DFT results

DFT (r2SCAN) gives Pd2NiSn (space group P4/mmm, No. 123) a shear elastic modulus of 67.7 GPa, a modulus of elasticity of 179 GPa, a Poisson's ratio (μ) of 0.33, a ρ of 10.8 g/cm3, an inverse volume compressibility of 172 GPa and an AU of 0.37.
hybrid DFT (HSE06) predicts that Tl3BiF6 (space group P21/c, No. 14) has a calculated E_gap of 4.19 eV.
DFT (r2SCAN) gives TaNbSb4 (space group Cm) a mean atomic volume of 22.8 Å3/atom.
DFT (r2SCAN) predicts that Ag7Zn2Al3 (space group P2/m) has a Fermi-level density of states of 0.27 per eV per atom.
r2SCAN+rVV10 predicts that Ba3SbBO3 (space group P63/mmc, No. 194) (at 300 K) has a phonon thermal conductivity along the a axis of 2.2 W/m·K, a phonon thermal conductivity along b of 2.2 W/m·K and a lattice thermal conductivity κl in the c direction of 1.9 W/m·K.
DFT (r2SCAN) predicts that the (130) surface of Ta3AlC (space group Cmcm) has a work function Φ of 4.55 eV.
DFT (r2SCAN) gives Ca5Al2P6 (space group Pbam, No. 55) (at 300 K) a median free path ℓ of the phonons that carry heat of 30 nm, a median vg (heat carriers) of 3.8 km/s and a median relaxation time τ of the heat carriers of 6.6 ps.
hybrid DFT (HSE06) gives a pair made of indium replacing gallium and aluminum replacing gallium in monoclinic gallium(III) oxide (remark: shallow levels aren't counted) a charge state stable across the entire band gap of 0 e.
DFT (r2SCAN) predicts that Y3Rh8Sb4 (space group Fm-3m, No. 225) has an elastic stiffness C11 of 248 GPa, an elastic stiffness C12 of 115 GPa and an elastic stiffness C44 of 30.5 GPa.
r2SCAN+rVV10 gives C30H40CoN6 (space group P-1, No. 2) a depth of the other spin channel's band edge below the valence band maximum of 0.34 eV and an opposite-spin CBM relative to the overall CBM of 0.88 eV.
DFT (r2SCAN) predicts that TcSi23O47F (space group P1, No. 1) has an E_f of -2.92 eV per atom.
r2SCAN+rVV10 gives CsLa3CCl6 (space group C2/m, No. 12) a principal EFG component Vzz at the Cs site of -1.91 ×10²¹ V/m², a cesium electric field gradient (EFG) asymmetry parameter of 0.50, a Cs quadrupolar coupling magnitude of 0.158 MHz, a highest NQR transition frequency for Cs of 0.033 MHz, a principal EFG component Vzz at the C site of -1.78 ×10²¹ V/m² and a carbon electric field gradient (EFG) asymmetry parameter of 0.16.
DFT (r2SCAN) predicts that TlAg2Ga3Al4S12 (space group P21, No. 4) has a ρ of 3.73 g/cm3, a ΔE vs. competing phases of 9 meV atom⁻¹ and a cohesive energy Ec of 3.95 eV per atom.
DFT (r2SCAN) predicts that Sc3Sn (space group P63/mmc, No. 194) has a Fermi-level density of states of 0.49 per eV per atom.
DFT (r2SCAN) predicts that MgCrIr4Ga2 (space group P4/mmm, No. 123) has a principal EFG component Vzz at the Mg site of -0.06 ×10²¹ V/m², a magnesium electric field gradient (EFG) asymmetry parameter of 0.21, a Mg quadrupolar coupling magnitude of 0.303 MHz, a highest NQR transition frequency for Mg of 0.090 MHz and a chromium electric field gradient (EFG) asymmetry parameter of 0.93.
DFT (r2SCAN) gives La(SeO3)F (space group P-1) a specific heat cv at 298 K of 0.426 J/(g K).